First-principles data

According to DFT-r2SCAN, Hf₂Ti₃C₄ (space group C2/m) has a minimum Ti–C interatomic distance of 2.07 angstrom and a minimum Hf–C interatomic distance of 2.18 angstrom.
At the DFT-r2SCAN level, Sr4SeS5 (space group Cm) shows a mean bond length between the Sr site and its 7 nearest neighbours of 3.098 angstrom.
At the r²SCAN+rVV10 level, Sr₂TeI₂ (space group P3̄m1) (under biaxial strain of +1% in the (0001) plane) shows a calculated band gap of 3.1 eV.
According to RPA@r²SCAN, NbInF₃ (space group Pm3̄m) has a ΔHf of -1.8 eV/atom.
At the DFT-HSE06 level, K₃Na₃MnBr₈ (space group R3̄m) shows a calculated smallest direct band-gap energy Eg,dir of 4.79 eV.
At the DFT-r2SCAN level, CaCoCuGe₂ (space group I4̄m2) shows a net magnetization of 0.0 μ_B/atom.
According to DFT-r2SCAN, CaPd₄P₃ (space group P4/mmm) has an intensity reflection coefficient at 450 nm of 32 %, an intensity reflection coefficient at 550 nm of 38 %, an intensity reflection coefficient at 633 nm of 45 % and an intensity reflection coefficient at 650 nm of 47 %.
According to WC, BeZn3Te4 (space group P-43m) (-3% biaxial strain in the (001) plane) has a calculated band gap of 1.7 eV.
According to DFT-r2SCAN, V9Mo (space group C2/m) has a calculated band gap of 0.0 eV.
According to DFT-r2SCAN, Ca₂Cu₂HfS₅ (space group C2/m) has a root-mean-square displacement of calcium atoms along a at 298 K of 0.111 angstrom, an rms displacement of Ca along the b axis at 298 K of 0.092 angstrom, a square root of the c-axis mean-square displacement (MSD) of Ca at 298 K of 0.153 angstrom, a root-mean-square displacement of copper atoms along a at 298 K of 0.111 angstrom, an rms displacement of Cu along the b axis at 298 K of 0.117 angstrom and a square root of the c-axis mean-square displacement (MSD) of Cu at 298 K of 0.109 angstrom.
At the DFT-r2SCAN level, Ti₃Pd₄P₄ (space group Pm) shows a ħω_p of 1.09 eV, a Fermi velocity vF (rms) of 1.89 ×10⁵ m/s, an electrical resistivity times electron MFP of 87.4 ×10⁻¹⁶ Ω m², a lowest free-carrier plasma energy of 0.90 eV, a plasma frequency along the direction where it is highest of 1.35 eV and a resistivity–mean free path product along the best axis of 63.9 ×10⁻¹⁶ Ω m².
According to LDA (VWN), Ni₂AuAg (space group Fm3̄m) has a net magnetization of 0.1 μ_B/atom.